Calculated properties

strained cells' stresses (r²SCAN+rVV10) predicts that wurtzite GaP has an input longitudinal modulus for the AMSET calculation of 166 GPa. strained cells' stresses (r²SCAN) predicts that the cesium zinc selenide Cs<sub>2</sub>Zn<sub>3</sub>Se<sub>4</sub> [Ibam] (temperature: 900, bands: hse06, carriers: electrons, doping: 19) has an input longitudinal modulus for the AMSET calculation of 49 GPa.